Calculated properties

When tetragonal MnPaNSe2 [P4/nmm, No. 129] is calculated with r²SCAN, the unit cell volume is 193.7 Å³ and the number of atoms in the cell is 10.